Calculations on the potassium beryllium arsenide KBeAs (Pnma, no. 62) with DFT-r2SCAN yield a unit cell volume (12 atoms) of 293.0 Å³.